Computed values

Task: estimate the DFT-PBEsol result for tetragonal Co₂Ni₃Cu₂ (space group I4mm).
Answer: cell volume 149.0 Å³ and number of formula units Z 2

Q: What does DFT (r2SCAN) give for BeO (space group P42/mnm)?
A: The cell volume is 56.88 Å³, the number of atoms in the cell is 8 and the volume per atom is 7.110 Å³.

Task: estimate the DFT-PBE result for tetragonal Li₈MgGe (space group P4/nmm).
Answer: cell volume (20 atoms) 371.2 Å³

Task: estimate the rev-vdW-DF2 result for monoclinic PdNiGe₂ (space group P2₁/m).
Answer: cell volume (8 atoms) 122.8 Å³